According to r²SCAN, Ca₅GeSi₂ (space group #140) has a unit-cell volume (Z = 4) of 864.0 Å³ and a volume per atom of 27.00 Å³. According to SevenNet-l3i5 (machine-learned potential), VTaO₅ (space group #11) has a volume of the conventional unit cell (14 atoms) of 187.2 Å³. According to HSE, SrNiZnGe2 (space group I4mm) has a conventional cell volume of 191.6 Å³, a number of atoms in the cell of 10 and a volume per atom of 19.16 Å³. According to GGA-PBEsol, Nb2W (space group Fmmm) has a volume of the conventional unit cell (Z = 4) of 201.2 Å³. At the r²SCAN level, Sn₄MgSeTe₄ (space group #107) shows a cell volume of 607.4 Å³ and a number of formula units Z of 2. At the EAM (force field) level, Ni₂Cu₄CoPt (space group #123) shows a volume of the conventional unit cell (8 atoms) of 92.02 Å³. At the HSE level, NiNb (space group P21/m) shows a cell volume V of 56.02 Å³ and a number of formula units Z of 2. According to r²SCAN, GaIn₂La (space group #123) has a unit cell volume (Z = 1) of 101.7 Å³.